First-principles data

Calculations on V4Pd (space group Fmmm) with r2SCAN yield a unit cell volume (Z = 4) of 271.2 Å³.
With r2SCAN, we obtain for LaCaC (space group R3m) a unit cell volume (hexagonal axes, 9 atoms) of 254.0 Å³.
Calculations on Sr (space group Fm-3m) with vdW-DF2 yield a unit cell volume (4 atoms) of 217.8 Å³.
Calculations on AlMnRu2 (space group Fm-3m) with r2SCAN yield a unit cell volume (16 atoms) of 210.2 Å³.
Calculations on AlNiMn6Hf2Sc2 (space group P-3m1) with r2SCAN yield a unit cell volume (12 atoms) of 191.9 Å³.
With r2SCAN+U, we obtain for CrCaO3 (space group Pnma) a unit cell volume of 209.6 Å³ and a number of formula units Z of 4.
Calculations on stephanite (Ag5SbS4) with rVV10 yield a unit cell volume (Z = 4) of 874.4 Å³.
With GFN1-xTB (tight binding), we obtain for SnSi7 (space group Pm) a unit cell volume of 183.7 Å³, a number of formula units Z of 1 and a volume per atom of 22.97 Å³.